Mn3Fe2Co (space group Cmm2) by DFT-HSE06 (remark: doubtful: the run may have ended in a false, metastable or unconverged electronic or spin state; another spin order may be lower) → total magnetic moment per formula unit 14.18 μB
Sr2PtBi2 (space group C2/m) by r²SCAN+rVV10 → total magnetic moment per formula unit 0.28 μB
Ca8BiTa11O38 (space group P2) by r²SCANh → total magnetic moment per formula unit 0.00 μB
Zr3TiBe2B6 (space group P6/mmm) by DFT-r2SCAN → total magnetic moment per formula unit 0.00 μB
PuAl2 (space group Fd-3m) by rev-vdW-DF2 (remark: not the ground state) → total magnetic moment per formula unit 5.42 μB
NiSnSb (space group Pbca) by DFT-PBE → total magnetic moment per formula unit 0.00 μB
Zn15FeHf16O48 (space group P1) by DFT-r2SCAN (remark: the magnetic order is undecided) → total magnetic moment per formula unit 4.0 μB
Cr2GeC MAX phase by BLYP (remark: in its own antiferromagnetic order) → total magnetic moment per formula unit 0.00 μB
RbZnSb (space group P63/mmc) by DFT-PBE → total magnetic moment per formula unit 0.00 μB
Ba3Tm4O9 (space group R32) by DFT-PBE (remark: 4f moments left out) → total magnetic moment per formula unit 0.00 μB
TiWC2 (space group R3m) by DFT-r2SCAN → total magnetic moment per formula unit 0.00 μB